DFT results

When Au3Pd2 [Immm] is calculated with r²SCAN, the compression modulus is 165 GPa.
When Sc2ZrZn3 [P4/mmm] is calculated with r²SCAN, the compression modulus is 92 GPa.
We ran PET-OMAD-S (machine-learned potential) on Pt4In3Al [I4/mmm] (remark: doubtful: this method may have relaxed the cell to another structure than the given one) and found that its compression modulus is 156 GPa.
We ran r²SCAN on Ti2PbSi3 [Pmmn] and found that its compression modulus is 98 GPa.
When Ba2SiTe4 [P21/m] is calculated with r²SCAN, the compression modulus is 23 GPa.
When Ba2PtCuN [P4/mmm] is calculated with MACE-MPA-0 (machine-learned potential), the compression modulus is 45 GPa.
We ran r²SCAN on filled skutterudite LaOs4Sb12 and found that its compression modulus is 110 GPa.
We ran GGA-PBEsol on L21 TiAu2In and found that its compression modulus is 144 GPa.
When Ga7GeAs3S4 [Pm] is calculated with r2SCAN+rVV10, the compression modulus is 59 GPa.
We ran r2SCAN+U on SrMo2O2(P2O7)2 [P2_1/c] and found that its compression modulus is 79 GPa.
We ran r²SCAN on MgAlTiS4 [Imma] and found that its compression modulus is 84 GPa.
When SrPdTl [P-62m] is calculated with r²SCAN, the compression modulus is 55 GPa.
We ran r²SCAN on NaAlGe [P4/nmm] and found that its compression modulus is 42 GPa.
When VWO4 [Pmn21] is calculated with r²SCAN (remark: doubtful), the compression modulus is 118 GPa.
We ran Stillinger-Weber (force field) on Hg5ZnS2Te4 [Cm] and found that its compression modulus is 52 GPa.
We ran RPA on rutile TiO2 [P42/mnm] (on the r2SCAN structure) and found that its compression modulus is 227 GPa. In experiments on it, the bulk modulus is 203 GPa (rutile, isothermal, pressure derivative assumed 4, static compression).